antifluorite Rb2S (Fm-3m, no. 225), ε_biax = -0.8% in the (001) plane
functional: GW (G₀W₀@PBE)
calculated smallest valence-to-conduction band gap at the same k-point: 4.089 eV

Cd2STe (P-4m2, no. 115)
functional: PBEsol
calculated smallest valence-to-conduction band gap at the same k-point: 0.401 eV

wurtzite CdS, ε_biax = +1% in the (0001) plane
functional: PBEsol
calculated smallest valence-to-conduction band gap at the same k-point: 1.082 eV
experiment: unstrained CdS (hexagonal, P63mc): band gap 2.42 eV

antifluorite Rb2Se (Fm-3m)
functional: GW (G₀W₀@PBE)
calculated smallest valence-to-conduction band gap at the same k-point: 3.527 eV